r2SCAN+rVV10 gives lanthanum tin arsenide (La2SnAs) (R-3m) a mass per unit volume of 6.12 g/cm^3, an E_compound − E_competing phases of 121 meV/atom, an atomisation energy per atom of 5.01 eV/atom and an electronic DOS g(EF) of 0.46 per eV per atom.
r²SCAN predicts that TiNi2Ir (P4/mmm) has an average spin moment per Ni atom including induced moments of 0.31 Bohr magnetons.
r2SCAN+rVV10 gives ordered In0.25Ga0.75Se (P63mc) a B0 of 31 GPa.
MS2 predicts that H in an interstitial position in Pt-Cu-Be compound PtCuBe2 (Fm-3m) has a M_tot(host cell + one H atom) − M_tot(host cell) of 0.00 Bohr magnetons.
r²SCAN predicts that platinum selenide (PtSe) (P42/m) has a B0 of 132 GPa.
r²SCAN gives the Ta-Rh-Ir-Pd compound TaRhIrPd (Pmmm) a principal EFG component Vzz at the Pd site of -3.21 ×10²¹ V/m², a Pd quadrupolar coupling constant CQ (absolute value) of 51.3 MHz and a maximum palladium nuclear quadrupole resonance (NQR) frequency of 15.4 MHz.
HSE predicts that CdNa2GeSe2Te2 (Fmm2) has a theoretical bandgap energy of 0.94 eV.
r2SCAN+rVV10 predicts that neodymium copper tin selenide (Nd3CuSnSe7) (P63) has an electron eff. mass (ab plane) of 1.2 m_0 and an electron mass parallel to the c-axis of 0.44 m_0.